Computed values

At the r²SCAN+U level, BaMo₂(P₂O₇)₂(010) [C2/c] (outermost layer 2 O (out of 6 O), subsurface half a plane of Ba, 2 P, 4 O (out of 6 O) and 2 O) shows a filled surface states above valence top of 0.50 eV, an empty surface states below conduction bottom of 1.83 eV and a tensile surface stress averaged over directions of 0.6 N/m.
At the r2SCAN level, low-temperature La₂WO₆(100) (outermost layer half a plane of La₄O₂, subsurface 4 O) shows a filled surface states above valence top of 0.18 eV and a tensile surface stress averaged over directions of 0.0 N/m.
According to r²SCAN+U, ZnCoF₆(0001) [R3̄] (outermost layer half a plane of Zn, subsurface 3 F) has a filled surface states above valence top of 0.75 eV and a tensile surface stress averaged over directions of -0.8 N/m.
According to r2SCAN, Ga₄NbO₈(101̄) [C2/m] (outermost layer O, subsurface Ga, O and Ga) has a filled surface states above valence top of 0.17 eV and a tensile surface stress averaged over directions of 0.1 N/m.